DFT results

[AM05] K4Se3S [P3m1]: hole mass (harmonic mean over directions) = 0.966 m_e, energy of mixing from KS and KSe in the P63/mmc structure = 5.790 meV/atom
[vdW-DF-cx] C6NH6Br3 [P21/m] (remark: doubtful): hole mass (harmonic mean over directions) = 2.078 m_e
[PBEsol] TlC4O2F2 [P-1], +1.5% uniaxial strain along [010], other dimensions held (remark: doubtful): hole mass (harmonic mean over directions) = 3.038 m_e
[PBEsol] SnMgSe2 [Pmc21], on the lattice of PbMgSe2: hole mass (harmonic mean over directions) = 0.885 m_e
[PBEsol] Mg2GeSiN4 [I-4] (remark: doubtful): hole mass (harmonic mean over directions) = 1.379 m_e
[r2SCAN+D3(BJ)] CsTiO6I [P312] (remark: doubtful): hole mass (harmonic mean over directions) = 1.960 m_e
[PBEsol+D3(BJ)] Mg2SiO4 [P-3m1]: hole mass (harmonic mean over directions) = 3.402 m_e
[SCAN+rVV10] MgCN2 [R-3m], under biaxial strain of -1% in the (11-20) plane: hole mass (harmonic mean over directions) = 1.181 m_e
[PBEsol] Na3AgBr3I [Pm-3m] (remark: doubtful): hole mass (harmonic mean over directions) = 0.604 m_e
[LDA] GaGeIO6 [P312]: hole mass (harmonic mean over directions) = 0.528 m_e
[rMGGAC] 2H-AgAlO2, under +1.2% shear between [11-20] and [1-100] (remark: doubtful): hole mass (harmonic mean over directions) = 2.915 m_e
[r2SCAN] LuAlH6 [R-3m], pressure: 6 GPa (remark: doubtful): hole mass (harmonic mean over directions) = 0.451 m_e
[r2SCAN+rVV10] C3H20N4Se10 [Fmm2] (remark: doubtful): hole mass (harmonic mean over directions) = 3.771 m_e
[MS1] Rb3BiAs6Se12 [P-3], in the unit cell of K3BiAs6Se12: hole mass (harmonic mean over directions) = 1.680 m_e
[HSE06+D3] SrPbCl6 [R-3m] (remark: doubtful): hole mass (harmonic mean over directions) = 0.840 m_e
[PBEsol] SrBiCuS2Se [Cmcm] (remark: doubtful): hole mass (harmonic mean over directions) = 0.971 m_e
[r2SCAN] ZrSnSe2S2 [P-4]: hole mass (harmonic mean over directions) = 1.500 m_e
[PBEsol] ZrPtO4 [I4_1md]: hole mass (harmonic mean over directions) = 1.502 m_e, shear modulus (Hill average) = 74.32 GPa, Young's modulus (Hill average) = 201.2 GPa, elastic constant C11 = 429.9 GPa, elastic constant C12 = 26.55 GPa
[LDA] Mg4CdTe5 [I-4m2]: hole mass (harmonic mean over directions) = 0.365 m_e
[WC] NaCaSb [F-43m]: hole mass (harmonic mean over directions) = 1.831 m_e
[rev-vdW-DF2] CrSCl [Pmmn], +1% (001) biaxial strain, out-of-plane dimension fixed (remark: doubtful: the gap is so narrow that the bands may be inverted): hole mass (harmonic mean over directions) = 0.381 m_e